First-principles data

r2SCAN meta-GGA run on crystalline W₃TaN₄ gate electrode on a-Al₂O₃, with 2 interfacial O atoms per nm² (remark: a learned potential made the glass) finished: metal work function after separation from the dielectric = 5.617 eV, W_sep (unrelaxed) = 1.595 J/m²